Crystal & Space group & Theory & Result \\
\hline
SrTm2O4 & #62 & DFT-r2SCAN & mean Sr on-site force constant 125 N/m; mean Tm on-site force constant 259 N/m; mean O on-site force constant 156 N/m \\
Cs3SbS3 & P213 & r²SCAN+rVV10 & mean Cs on-site force constant 29 N/m; mean Sb on-site force constant 182 N/m; mean S on-site force constant 80 N/m \\
BaThBr6 & Pmma & r²SCAN+rVV10 & mean Ba on-site force constant 71 N/m; mean Th on-site force constant 130 N/m; mean Br on-site force constant 62 N/m \\
monazite-type CaSO4 & - & DFT-r2SCAN & mean Ca on-site force constant 97 N/m; mean S on-site force constant 1255 N/m; mean O on-site force constant 368 N/m \\